First-principles data

With HSE06 + spin-orbit coupling, we obtain for electrons in Ag3ZrF7 in Cm a Seebeck coefficient at 900 K (doping 1e+18 per cm³) of -591 μV/K, a Seebeck coefficient at 900 K (doping 1e+19 per cm³) of -394 μV/K, a Seebeck coefficient at 900 K (doping 1e+20 per cm³) of -204 μV/K and a Seebeck coefficient at 900 K (doping 1e+21 per cm³) of -64 μV/K.

Calculations on Mn2FePtNi4Pd4 in P1 with DFT-PBEsol yield a volume of 13 Å³ per atom.

With DFT-r2SCAN, we obtain for the O self-interstitial complexed with the O self-interstitial in HfO4Zr in Pc (modeled as an ordered alloy) a transition level above valence band (+2/0) of 0.23 eV.

Calculations on Hf2MoSiC4 in P3m1 with PET-OMAD-S (machine-learned potential) yield an elastic constant C44 of 30.89 GPa and a Poisson's ratio (Hill average) of 0.383.

Calculations on Al6Au12Mg in R-3 with DFT-r2SCAN yield a volume of 17 Å³ per atom.

With r²SCAN shifted to the HSE06 gap, we obtain for Nd2O6RhSc in P21/c a refractive index at 589 nm (nearly perpendicular to the ab plane) of 2.21, a refractive index at 589 nm (at 3° from a) of 2.23 and a refractive index at 589 nm (along b) of 2.26.

With DFT-r2SCAN, we obtain for Ca2LaN4V in Pmn21 a distance to the next valence band of 0.06 eV.

With vdW-DF3-opt1, we obtain for the (0001) surface plane of Au3Cu3Ga in P63/m (4.5 Å thick) (remark: doubtful: it includes the strain energy of another functional's geometry) a surface energy of 1.1 J/m².

Calculations on Sc3Fe2Ge4 in P-1 with DFT-r2SCAN yield an elastic constant (C45) of -0.3 GPa, an elastic constant (C46) of 3.8 GPa and an elastic constant (C56) of 9.8 GPa.

With DFT-r2SCAN, we obtain for FeNi2Te2 in P21/m a field gradient Vzz (Fe) of 3.54 ×10²¹ V/m² and a field gradient's asymmetry (Fe) of 0.38.

With r²SCAN+rVV10 with HSE06 band edges, we obtain for K replacing Ba in Ba3S4SnTe in Cmcm (Wyckoff position 8f (0, 0.35, 0.02), at the chemical potential limit most favorable to the defect) (remark: further charges may be stable) a formation energy with Fermi level in mid gap of -0.06 eV.

Calculations on NdS6Y3 in P21/m (at T = 300 K) with DFT-r2SCAN yield a median free path (heat carriers) of 36 nm, a median speed (heat carriers) of 2.6 km/s and a median lifetime (heat carriers) of 13 ps.

With r²SCAN+U, we obtain for Sr2LuMn2FeO9 in P21/c an energy of formation of -2.6 eV per atom.

Calculations on InSb3Sn2 in I4/mmm with r²SCAN+rVV10 yield a shear modulus of 28.5 GPa, a Young's modulus of 74.0 GPa, a Poisson ratio of 0.30, a density of 7.04 g/cm³, a hydrostatic bulk modulus of 60.3 GPa and a universal anisotropy index of 1.9.

With r²SCAN + spin-orbit coupling, we obtain for Zr2SeS3 in C2/m (remark: The undoped crystal's own electrons and holes change the coefficient by 10 μV/K or more up to 10¹⁹ per cm³ at 900 K, and the second set's often at heavier doping and lower temperature too. Those values hang on the gap, and on giving electrons and holes the same relaxation time. r2SCAN usually makes a gap too narrow. HSE06 gives these bands a gap of 1.26 eV) a undoped Seebeck coefficient (best conducting, 600 K) of -90 μV/K, a undoped Seebeck coefficient (best conducting, 900 K) of -113 μV/K, a undoped Seebeck coefficient (second, 600 K) of -371 μV/K, a undoped Seebeck coefficient (second, 900 K) of -290 μV/K, a undoped Seebeck coefficient (third, 600 K) of -64 μV/K and a undoped Seebeck coefficient (third, 900 K) of -44 μV/K.

Calculations on BaF6Mo in R-3 (shear strain of +1.12% between the [11-20] and [0001] directions) with DFT-PBEsol yield a spin polarisation near the Fermi level of 100 %, a largest spin moment on one atom of 1.676 μB, an energy relative to the unstrained cell of 0.181 meV/atom and a shear stress of 0.306 GPa.

With DFT (LDA), we obtain for AgF4Y in P4/mmm a mean electron mass of 0.53 electron masses.

Calculations on YBi2O4Br in P4/mmm (at 300 K) with DFT-r2SCAN yield a median speed (heat carriers along the best direction) of 2.0 km/s and a median lifetime (heat carriers along the best direction) of 15 ps.

Calculations on R-3m Pt2Te3(0001) on I-43d Bi4Si3O12(110) with r²SCAN+rVV10 with HSE06 band edges (remark: this method failed a lab check: a barrier's change between two metals on one substrate) yield a hole barrier of 3.08 eV.

With DFT-r2SCAN, we obtain for AlFeTa in Imma a plasma frequency of 1.90 eV, a rms Fermi velocity of 2.11 ×10⁵ m/s, a resistivity times mean free path of 31.7 ×10⁻¹⁶ Ω m², a lowest plasma frequency of 1.79 eV, a highest plasma frequency of 2.09 eV and a resistivity times mean free path along best axis of 27.2 ×10⁻¹⁶ Ω m².

Calculations on n-type conduction in monoclinic NbO4Pr with DFT-HSE06 yield a highest power factor over relaxation time (with a coefficient of at least 100 microvolt per K, 300 K) of 15 ×10¹⁰ W/(m K² s).

Calculations on the (010) surface plane of MgO3Zn2 in Cmc21 with DFT-r2SCAN yield a surface energy of 1.2 J/m².

Calculations on MgFeSiO4 in Pnma with r²SCAN+U yield an energy of formation of -2.7 eV per atom.

With DFT-r2SCAN, we obtain for Fe2PtRh in Pmmm a field gradient Vzz (Fe) of -0.81 ×10²¹ V/m², a field gradient's asymmetry (Fe) of 0.13, a field gradient Vzz (Rh) of 2.11 ×10²¹ V/m² and a field gradient's asymmetry (Rh) of 0.62.

Calculations on CoCs2FeS4 in Fddd with r²SCAN+rVV10 yield a quadrupole coupling size (Co) of 107 MHz, a highest NQR line (Co) of 22.4 MHz, a field gradient Vzz (Fe) of -2.09 ×10²¹ V/m², a field gradient's asymmetry (Fe) of 0.92, a field gradient Vzz (S) of -4.68 ×10²¹ V/m² and a field gradient's asymmetry (S) of 0.35.

Calculations on holes in Mg4Se3S in Pmn21 with HSE06 + spin-orbit coupling yield a Seebeck coefficient at 600 K (doping 1e+18 per cm³) of 677 μV/K, a Seebeck coefficient at 600 K (doping 1e+19 per cm³) of 479 μV/K, a Seebeck coefficient at 600 K (doping 1e+20 per cm³) of 286 μV/K and a Seebeck coefficient at 600 K (doping 1e+21 per cm³) of 118 μV/K.

Calculations on RhY in P21/m with DFT-r2SCAN yield a density of states within about 0.4 eV of the Fermi level of 0.397 states/eV per atom and a highest zone-centre vibration of the computed cell of 175.2 cm⁻¹.

Calculations on FeI6Np in P-31m with r²SCAN+U+rVV10 yield a site moments (Np) of 3.16 μB.

With DFT-r2SCAN, we obtain for a neutral Mg-site vacancy (next to 8 Mg and 4 Pt) in Mg5Pt2 in P-1 (supercell of 28 atoms) a mean outward shift of the defect site's first shell of neighbours of -0.065 Å and a largest shift of a host atom of 0.209 Å.

Calculations on CaGa2Sr in Cmcm with DFT-r2SCAN yield a resistivity times mean free path along worst axis of 47.0 ×10⁻¹⁶ Ω m².

Calculations on GaNaP2S3Se3 in P1 with PET-OMat-S+D3(BJ) (machine-learned potential) yield a shear modulus (Hill average) of 14.13 GPa, a Young's modulus (Hill average) of 35.86 GPa and a Poisson's ratio (Hill average) of 0.269.

Calculations on CoNb2Ni3 in R-3m (under 2.5 GPa pressure) with DFT-HSE06 yield a lowest optical phonon at the zone centre (negative if imaginary) of 15.55 cm⁻¹.